Within DFT (r2SCAN), Ru-99 Mossbauer data on V2FeRuAs2 in Pm is found to have an average isomer shift relative to Ru metal of -0.13 mm/s.
Within DFT (r2SCAN), Ru-99 Mossbauer data on Sc2WRu3 in P-3m1 is found to have an average isomer shift relative to Ru metal of -0.05 mm/s.